Simulation summary

IrO2 (space group P42/mnm)
functional: r2SCAN0
site-resolved spin magnetic moment of Ir: 0.46 Bohr magnetons